monoclinic BaPdSn [P2_1/c] | DFT-r2SCAN | ΔE_f -0.83 eV atom⁻¹
orthorhombic zinc silicon nitride | vdW-DF3-opt1 (remark: doubtful: it includes the strain energy of another functional's geometry) | ΔE_f -0.96 eV atom⁻¹
NbWS3Se [P3m1] | rVV10 | ΔE_f -0.92 eV atom⁻¹
monoclinic Ta4V2N3 [C2/m] | PET-OMat-S (machine-learned potential) | ΔE_f -0.92 eV atom⁻¹
KMgSbTe [P4/nmm] | DFT-r2SCAN | ΔE_f -0.61 eV atom⁻¹
trigonal RbHgInF6 [P312] | DFT-HSE06 | ΔE_f -2.35 eV atom⁻¹
bismuth oxide iodide, freestanding sheet | DFT-r2SCAN | ΔE_f -1.14 eV atom⁻¹
CoNi2Ga3 [P4/mmm] | LAK (remark: doubtful: it includes the strain energy of another functional's geometry) | ΔE_f -0.19 eV atom⁻¹
LiAg3O2 [Ibam] | DFT-r2SCAN | ΔE_f -0.67 eV atom⁻¹
hexagonal CdHgO2 [P6_3/mmc] | DFT-r2SCAN | ΔE_f -0.85 eV atom⁻¹
orthorhombic CaCu2AgAl2 [Cmmm] | DFT-r2SCAN | ΔE_f -0.29 eV atom⁻¹
tetragonal Ho5Sb4Se [I4/m] | r2SCAN+rVV10 | ΔE_f -1.52 eV atom⁻¹
α-Bi2O3 [P21/c] | MS2 | ΔE_f -1.20 eV atom⁻¹; vs expt.: formation enthalpy = -584 kJ/mol
monoclinic NaYVWO6 [P2_1] | r2SCAN+U | ΔE_f -2.74 eV atom⁻¹
trigonal Ca3Mg2Au2P4 [P-3m1] | DFT-r2SCAN | ΔE_f -1.07 eV atom⁻¹
monoclinic Rb2CaZrSe4 [P2/m] | r2SCAN+rVV10 | ΔE_f -1.76 eV atom⁻¹
Ca2MgN6C6O6 [R-3] | MACE-MPA-0 (machine-learned potential) | ΔE_f -1.30 eV atom⁻¹
monoclinic Y3Au3Ga8 [C2/m] | DFT-r2SCAN | ΔE_f -0.61 eV atom⁻¹
BS [R3m] | mBEEF (remark: doubtful: it includes the strain energy of another functional's geometry) | ΔE_f -0.46 eV atom⁻¹
tetragonal MnZn [P4/mmm] | DFT-PBEsol | ΔE_f 0.10 eV atom⁻¹
monoclinic Sc4Hf8Ta4C15 [P2/m] | DFT-r2SCAN | ΔE_f -0.94 eV atom⁻¹
tetragonal Ba2VInAl2S8 [P-42m] | DFT-HSE06 | ΔE_f -1.54 eV atom⁻¹
orthorhombic Sn2BiPSe5 [Cmc2_1] | PET-OMAD-S (machine-learned potential) | ΔE_f -0.19 eV atom⁻¹
trigonal ScAgO2 [P3m1] | DFT-PBEsol | ΔE_f -2.24 eV atom⁻¹
Sc2SnGe [P21/m] | DFT-r2SCAN | ΔE_f -0.75 eV atom⁻¹
AlV3O9 [C2/c] | DFT-r2SCAN | ΔE_f -2.65 eV atom⁻¹
Zn4SiGe3As8 [C2] | DFT-PBEsol | ΔE_f -0.10 eV atom⁻¹
L12 TaRh3 [Pm-3m] | vdW-DF3-opt2 | ΔE_f -0.62 eV atom⁻¹
triclinic C6H4ClP3 [P-1] | rVV10 | ΔE_f 0.15 eV atom⁻¹
fergusonite yttrium niobate | DFT-r2SCAN | ΔE_f -3.53 eV atom⁻¹
monoclinic Fe(CH6N3)2(SO4)2F [C2/c] | r2SCAN+rVV10 | ΔE_f -0.90 eV atom⁻¹
Bi6Cr2O15 [Ccc2] | DFT-r2SCAN | ΔE_f -1.56 eV atom⁻¹